Calculated properties

formula; symmetry; system; theory; remark; surface energy σ [J m⁻²]
Ag-Al compound Ag₂Al; P2₁/m; (010)-oriented surface, slab thickness = 8.9 Å; r2SCAN+SOC; doubtful: it includes the strain energy of another functional's geometry; 1.06
(121)-oriented γ-Ca₂GeO₄ surface; -; -; DFT-r2SCAN; -; 1.11
(210)-oriented TaCaSbO₆ surface; Pna2₁; -; DFT-r2SCAN; -; 1.17
TlAuS (thallium gold sulfide); P4₂/nmc; (101)-oriented surface; DFT-r2SCAN; -; 0.24
Fe₅Al₂Si (iron aluminum silicide); I4/mmm; (001)-oriented surface; DFT-r2SCAN; -; 2.18
Ca-Al-Bi compound Ca₅Al₂Bi₆; Pbam; (010)-oriented surface, top layer Ca, then Bi; r2SCAN+rVV10; -; 0.79
(110)-oriented Rb₂TeO₃ surface; C2/m; top layer O, then Te, Rb and O; DFT-r2SCAN; -; 0.24
(011)-oriented Ga₈SiO₁₄ surface; Pmc2₁; -; DFT-r2SCAN; may be polar; 1.05
Pd-Pb-Bi compound Pd₃Pb₃Bi₄; Cmcm; (041)-oriented surface; r2SCAN+rVV10; -; 0.71
tetragonal WO3; P4/ncc; (001) surface; r2SCAN+rVV10; -; 0.53
Ba₂Cu₂Cd₂S₅ (barium copper cadmium sulfide); C2/m; (31-1)-oriented surface; DFT-r2SCAN; -; 0.46
Ba2Mg(CO3)3; P31c; (10-13) surface; DFT-r2SCAN; perhaps lowered by a distortion; 0.73
CuIn3Se5; P1; (01-1) surface; r2SCAN+rVV10; -; 0.58
Ru₂ZnAs₂ (ruthenium zinc arsenide); P-4c2; (113)-oriented surface; DFT-r2SCAN; perhaps lowered by a distortion; 1.49
(110)-oriented CdSiP₂ surface; I-42d; -; DFT-r2SCAN; -; 0.80
Ca₂Al₃Si (calcium aluminum silicide); R-3m; (01-15)-oriented surface; DFT-r2SCAN; -; 0.94
NaCrF₆ (sodium chromium fluoride); Pnma; (101)-oriented surface, top layer 2 F (out of 3 F), then F, F (out of 3 F) and Cr; r2SCAN+U; -; 0.16
MgScAu₂Si₂ (magnesium scandium gold silicide); P-6m2; (11-20)-oriented surface, slab thickness = 8.4 Å; DFT-PBEsol; -; 1.49
BaAgBiTe₃ (barium silver bismuth telluride); P2₁/m; (010)-oriented surface, slab thickness = 6.8 Å; DFT-PBEsol; -; 0.48
HfZrSbAs; P-6m2; (11-20) surface, 9.7 Å film; SCAN+rVV10; doubtful: it includes the strain energy of another functional's geometry; 1.67
Mg2TeI2; R-3m; (0001) surface; r2SCAN+rVV10; -; 0.11
(10-1)-oriented P₄S₁₀ surface; P-1; -; r2SCAN+D4; -; 0.11
KTlO (potassium thallium oxide); C2/m; (001)-oriented surface, top layer K, then O; DFT-r2SCAN; -; 0.29
(110)-oriented alpha-YC₂ surface; -; top layer YC₂, then YC₂; DFT-r2SCAN; -; 0.77